{"formula": "SnAuBaNaS4", "sg": "I-4, tetragonal", "xc": "r²SCAN+rVV10", "ΔE_hull [meV atom⁻¹]": 79, "E_coh per atom [eV per atom]": 3.95, "crystal density [g/cm3]": 4.99, "formation energy with SOC [eV per atom]": -1.072}
{"formula": "BaCeAuTeSe2", "sg": "Cmcm", "xc": "r²SCAN+rVV10", "ΔE_hull [meV atom⁻¹]": 57, "E_coh per atom [eV per atom]": 4.69, "crystal density [g/cm3]": 6.92, "formation energy with SOC [eV per atom]": -1.651}
{"formula": "Sn2CaBaCl8", "sg": "P-1, triclinic", "xc": "r²SCAN+rVV10", "ΔE_hull [meV atom⁻¹]": 68, "E_coh per atom [eV per atom]": 3.82, "crystal density [g/cm3]": 3.16, "formation energy with SOC [eV per atom]": -1.995}
{"formula": "Ag2KPSeS3", "sg": "Cm, monoclinic", "xc": "r2SCAN", "ΔE_hull [meV atom⁻¹]": 4, "E_coh per atom [eV per atom]": 3.24, "crystal density [g/cm3]": 4.07}